Calculated properties

| Crystal | Symmetry | Functional | Result |
|---|---|---|---|
| Hf₃Hg | R3m | DFT-r2SCAN | total spin moment 0.00 μB per formula unit |
| HfRh4In3 | I4/mmm | DFT-r2SCAN | net magnetic moment 0.00 μB per formula unit |
| PdTiF₆ | R3̄ | DFT-HSE06 | magnetic moment 0.00 μB per formula unit |
| Cs4RbBiNbO3 | P21/c | r2SCAN+rVV10 | net magnetic moment 0.00 μB per formula unit |